Computed values

With DFT-LDA, we obtain for double perovskite Ba₂LuNbO₆ a volume of the conventional unit cell of 564.4 Å³, a number of formula units Z of 4 and a volume per atom of 14.11 Å³.
With PET-OMat-S (machine-learned potential), we obtain for trigonal ScNb₂AsS₄ (space group P3̄m1, trigonal) a unit cell volume (8 atoms) of 160.0 Å³.
With GGA-PBEsol, we obtain for monoclinic MoTiCN (space group P2/m, monoclinic) a unit cell volume (Z = 2) of 77.97 Å³.
With MACE-MPA-0 (machine-learned potential), we obtain for monoclinic InAlGa₃BP₆ (space group Cm, monoclinic) a conventional cell volume (24 atoms) of 486.0 Å³ and a volume per atom of 20.25 Å³.
Calculations on rhombohedral Ca₂MnMoO₆ (space group R3̄m, rhombohedral) with PBE+U yield a unit cell volume (hexagonal axes) of 391.5 Å³, a number of formula units Z of 3 and a volume per atom of 13.05 Å³.
With BLYP, we obtain for full-Heusler Ni₂ZrSn a unit cell volume of 263.8 Å³ and a number of atoms in the cell of 16.
With rev-vdW-DF2, we obtain for trigonal Hf₃Br₂Cl₄ (space group P3m1, trigonal) a conventional cell volume of 201.4 Å³ and a number of formula units Z of 1.
With DFT-LDA, we obtain for tetragonal ZrGeTe (space group P4/nmm, tetragonal) a unit cell volume of 124.9 Å³ and a number of formula units Z of 2.
With r²SCAN+rVV10, we obtain for TaS3 (space group P21/m) a volume of the conventional unit cell of 299.8 Å³, a number of atoms in the cell of 16 and a volume per atom of 18.74 Å³.
Calculations on tetragonal CsKSrWO₅ (space group P4/nmm, tetragonal) with r²SCAN yield a unit cell volume (Z = 2) of 314.8 Å³.
Calculations on orthorhombic ordered MnTe₀.₇₅S₀.₂₅ (space group Cmcm, orthorhombic) with r²SCAN+rVV10 yield a unit cell volume (32 atoms) of 711.7 Å³.
With GGA-PBE, we obtain for ZrSi3C2Ge2 (space group P3m1) a unit cell volume (8 atoms) of 122.6 Å³.
Calculations on rhombohedral K₃In₃RhO₈ (space group R3̄m, rhombohedral) with r²SCAN yield a unit cell volume (hexagonal axes) of 671.9 Å³ and a number of formula units Z of 3.
With GGA-PBEsol, we obtain for hexagonal AgMnS₂ (space group P6₃/mmc, hexagonal) a cell volume V of 133.6 Å³ and a number of formula units Z of 2.
With MACE-MPA-0 (machine-learned potential), we obtain for monoclinic Sc₃SiCP₂N (space group Pm, monoclinic) a unit cell volume (8 atoms) of 125.7 Å³.
Calculations on orthorhombic AlB₄ (space group Pnma, orthorhombic) with r²SCAN yield a cell volume of 173.0 Å³ and a number of atoms in the cell of 20.